Reported measurements

formula	Sommerfeld coefficient (measured) [mJ/(mol K²)]
YbGa1.41Si0.59 (P6/mmm, polycrystal, AlB2 type, normal state)	8.1
Ti0.6Mo0.4 (quenched, nominal composition)	6.1
Ni0.7560Al0.2440	8.352
YRh4B4 (P42/nmc, CeCo4B4 type)	27.99
CeAl3 (low-temperature limit, approximate)	1600
U3Ni3Sn4 (I-43d, polycrystal, Y3Au3Sb4 type)	276
Mg (hexagonal)	1.37
UBe13 (cubic, normal state)	1100